With TM, we obtain for lead telluride (space group P63/mmc) a cell volume V of 137.2 Å³ and a number of formula units Z of 2. Calculations on Cu5Sb (space group C2/m) with PET-MAD-S 1.6 (machine-learned potential) yield a cell volume V (12 atoms) of 160.9 Å³. With PET-OMat-S (machine-learned potential), we obtain for HfNiAs (space group P63/mmc) a cell volume V of 95.10 Å³ and a number of atoms in the cell of 6. With AM05, we obtain for Ir2Au (space group Fd-3m) a cell volume V (24 atoms) of 384.7 Å³. Calculations on Cr6Pt (space group C2/m) with r2SCAN meta-GGA yield a cell volume V of 1883 Å³ and a number of formula units Z of 20. With EAM (force field), we obtain for MgAg2 (space group P63/mmc) a cell volume V of 233.8 Å³, a number of formula units Z of 4 and a volume per atom of 19.48 Å³. With HSE06 hybrid DFT, we obtain for NbVCu8 (space group Cmmm) a cell volume V (20 atoms) of 253.3 Å³. With SevenNet-l3i5 (machine-learned potential), we obtain for WVGeSi3 (space group P4mm) a cell volume V (6 atoms) of 81.42 Å³. Calculations on SnSiP2 (space group P3m1) with DFT (PBE) yield a cell volume V of 112.6 Å³ and a number of formula units Z of 1. Calculations on MgIrP (space group P21/c) with r2SCAN meta-GGA yield a cell volume V of 185.7 Å³, a number of atoms in the cell of 12 and a volume per atom of 15.47 Å³. Calculations on MnCu4In (space group F-43m) with r2SCAN meta-GGA yield a cell volume V of 330.0 Å³ and a number of atoms in the cell of 24. With SevenNet-0 (machine-learned potential), we obtain for ZnLaLuSiO6 (space group R3) a cell volume V (hexagonal axes, 30 atoms) of 337.9 Å³. With r2SCAN meta-GGA, we obtain for OsPTe (space group P21/c) a cell volume V (Z = 4) of 225.7 Å³. With HSE06 hybrid DFT, we obtain for tristrontium aluminate (space group P21) a cell volume V of 345.6 Å³ and a number of atoms in the cell of 22. With r2SCAN meta-GGA, we obtain for Ta5W4Al (space group P4/mmm) a cell volume V of 168.0 Å³, a number of atoms in the cell of 10 and a volume per atom of 16.80 Å³. Calculations on pyrite-type cadmium peroxide with DFT (PBEsol) yield a cell volume V (Z = 4) of 148.8 Å³. Calculations on copper(I) vanadate (space group I-42m) with r2SCAN meta-GGA yield a cell volume V of 183.5 Å³ and a number of formula units Z of 2. With DFT (PBEsol), we obtain for LaSc5Rh4 (space group P4/mmm) a cell volume V of 185.4 Å³ and a number of formula units Z of 1. Calculations on GeHf2N4 (space group Pm) with DFT (PBE) yield a cell volume V (Z = 2) of 216.4 Å³ and a volume per atom of 15.46 Å³. With HSE06 hybrid DFT, we obtain for Na2HgBr3Cl (space group Cm) a cell volume V (14 atoms) of 456.8 Å³. With DFT (PBEsol), we obtain for ZrTi3Fe4H4 (space group Fmm2) a cell volume V of 458.8 Å³ and a number of formula units Z of 4. With DFT (PBEsol), we obtain for GaAl5N4P2 (space group P3m1) a cell volume V (12 atoms) of 159.6 Å³. With r2SCAN meta-GGA, we obtain for SnGe (space group Pmm2) a cell volume V of 230.7 Å³ and a number of atoms in the cell of 8. With DFT-LDA, we obtain for BaPbHf2O6 (space group Fm-3m) a cell volume V of 549.1 Å³, a number of atoms in the cell of 40 and a volume per atom of 13.73 Å³. Calculations on Pd2SbPo (space group P-6m2) with r2SCAN meta-GGA yield a cell volume V (Z = 1) of 88.72 Å³. Calculations on monoclinic silver telluride with DFT (PBEsol) yield a cell volume V of 261.9 Å³, a number of formula units Z of 4 and a volume per atom of 21.82 Å³. Calculations on Fe12Pt3Pd (space group I4/mmm) with DFT (PBEsol) yield a cell volume V (32 atoms) of 395.3 Å³. With DFT (PBEsol), we obtain for CsCl-type RuSi (space group Pm-3m) a cell volume V of 24.63 Å³, a number of atoms in the cell of 2 and a volume per atom of 12.32 Å³. Calculations on TiTaMo2 (space group F-43m) with HSE06 hybrid DFT yield a cell volume V (16 atoms) of 257.1 Å³. Calculations on Sn3Sb4 (space group P63/m) with PBE+D3(BJ) yield a cell volume V (14 atoms) of 387.4 Å³. Calculations on Ta4O5S5 (space group P-1) with MACE-MPA-0 (machine-learned potential) (remark: doubtful: it relaxed to a cell whose proportions differ from the given one's by over 8%) yield a cell volume V (Z = 1) of 322.7 Å³ and a volume per atom of 23.05 Å³. With optB88-vdW, we obtain for PbSiC2 (space group R3m) a cell volume V (hexagonal axes) of 176.7 Å³ and a number of formula units Z of 3.